HSEsol gives Ag(Mg) (next to 2 Al, 2 In and 8 Mg) in Mg6InAl (space group P4/mmm) (8.33% Ag substitution) a density of states within about 0.4 eV of the Fermi energy of 0.377 states/eV per atom.
r²SCAN-L gives Li(Pt) in L12 Pt3Ag (space group Pm-3m) (site fraction 1/24) a density of states within about 0.4 eV of the Fermi energy of 0.849 states/eV per atom.
BEEF-vdW gives Co(Al) (6-fold site) in Nb6Al7 (space group R-3m) (site fraction 1/28) a density of states within about 0.4 eV of the Fermi energy of 0.587 states/eV per atom.
r2SCAN gives Zn(Cu) (6-fold site) in LaCu7O12 (space group Im-3) (site fraction 1/14) a density of states within about 0.4 eV of the Fermi energy of 0.352 states/eV per atom.
r2SCAN predicts that Co2NiSi3P6 (space group C2) (-1.2% equibiaxial strain in (010)) has a density of states within about 0.4 eV of the Fermi energy of 0.458 states/eV per atom, an energy difference ΔE with respect to the unstrained lattice of 2.095 meV per atom and a mean in-plane stress σ_∥ (positive = tensile) of -1.712 GPa.
HISS predicts that Pt2Al3 (space group C2/m) has a density of states within about 0.4 eV of the Fermi energy of 0.151 states/eV per atom.
HSE06 gives Ag7Cu2 (space group C2/m) a density of states within about 0.4 eV of the Fermi energy of 0.225 states/eV per atom.
PBEsol predicts that Ni6Cu5Al (space group Immm) has a density of states within about 0.4 eV of the Fermi energy of 1.095 states/eV per atom.
HSE06 predicts that neutral Y(Au) (next to 6 Au and 8 Y) in Y4Au5In (space group P4/mmm) (40-atom simulation cell) (remark: doubtful: the average over energy may be far from the value at the Fermi level itself, and can even change the other way) has a density of states within about 0.4 eV of the Fermi energy of 0.481 states/eV per atom.
AM05 gives neutral Pd(Y) in Y3PdIn2Al3 (space group P31m) (27-atom simulation cell) a density of states within about 0.4 eV of the Fermi energy of 0.448 states/eV per atom.
AM05 predicts that Ta2Nb2V2AsP5 (space group Cm) has a density of states within about 0.4 eV of the Fermi energy of 0.331 states/eV per atom.
optB88-vdW gives Ta6Nb2CN3 (space group P2/m) a density of states within about 0.4 eV of the Fermi energy of 0.411 states/eV per atom.